Computed values

| Formula | Symmetry | Method | NV (300 K) [cm^-3] | Energy separation to the next valence band of the same spin [eV] | ΔE to VB top of opposite spin [eV] |
|---|---|---|---|---|---|
| IrSr3O6 | R-3, No. 148 | DFT-r2SCAN | 1.3e+20 | 0.00 | 0.17 |
| CuTb2B8O16 | P21/c, No. 14 | DFT-r2SCAN | 2.9e+20 | 0.00 | 0.28 |
| ScAlCr2S6 | R3 | DFT-r2SCAN | 2.5e+19 | 0.09 | 0.16 |
| MoAgRbCl6 | P312, No. 149 | r2SCAN+U+rVV10 | 1.8e+20 | 0.00 | 0.20 |
| ZnMnSnF6 | P-31c | r2SCAN+U | 5.3e+19 | 0.29 | 0.59 |
| SnCr2MgSe6 | R3, No. 146 | DFT-r2SCAN | 1.2e+20 | 0.00 | 0.11 |
| EuNd3O4Cl4 | Pmm2, No. 25 | DFT-r2SCAN | 2.3e+20 | 0.00 | 0.36 |
| MnZr4P6O24 | R-3, No. 148 | r2SCAN+U | 5.2e+20 | 0.00 | 0.01 |